Q: What does r²SCAN give for Ce2Co4GeP3 [P-4m2, #115]?
A: The unit cell volume is 145.5 Å³ and the number of atoms in the cell is 10.

Q: What does r²SCAN give for BaAuAs2 (barium gold arsenide) [Cmcm, #63]?
A: The unit cell volume is 402.3 Å³ and the number of atoms in the cell is 16.

Q: What does r²SCAN give for HfZr2TiN4 (hafnium zirconium titanium nitride) [P-6m2, #187]?
A: The unit cell volume is 90.62 Å³ and the number of formula units Z is 1.

Q: What does r2SCAN+rVV10 give for Bi2IBr [C2/m, #12]?
A: The unit cell volume is 609.6 Å³ and the number of formula units Z is 4.

Task: estimate the rev-vdW-DF2 result for WSe3 (tungsten selenide) [P4/nmm, #129].
Answer: unit cell volume (8 atoms) 275.3 Å³ and volume per atom 34.41 Å³

Q: What does r2SCAN+U give for MgMn2SnO6 (magnesium manganese tin oxide) [R3, #146]?
A: The unit cell volume (hexagonal axes) is 325.2 Å³ and the number of atoms in the cell is 30.

Q: What does GGA-PBEsol give for Mg3Zn2Te5 (magnesium zinc telluride) [I-4m2, #119]?
A: The unit cell volume is 622.6 Å³ and the number of formula units Z is 2.

Task: estimate the HISS result for MgCdHg2Te4 (magnesium cadmium mercury telluride) [P-42m, #111].
Answer: unit cell volume (8 atoms) 275.0 Å³

Task: estimate the r²SCAN result for ThRh3 [Pm-3m].
Answer: unit cell volume (Z = 1) 69.04 Å³ and volume per atom 17.26 Å³

Q: What does r²SCAN give for Sr2P [I4/mmm]?
A: The unit cell volume is 372.6 Å³ and the number of atoms in the cell is 12.

Task: estimate the r²SCAN result for the Mn-Pt-Ga compound MnPt4Ga2 [Ibam, #72].
Answer: unit cell volume 425.6 Å³ and number of formula units Z 4

Q: What does r²SCAN give for Ni3PtO (nickel platinum oxide) [Pm-3m, #221]?
A: The unit cell volume (Z = 1) is 56.35 Å³ and the volume per atom is 11.27 Å³.